compound & symmetry & method & real permittivity ε′ at 633 nm & imaginary permittivity ε″ at 633 nm \\
\hline
Y$_2$CoB$_{10}$ & Pbam, orthorhombic & DFT (r2SCAN) & 9.2 & 11 \\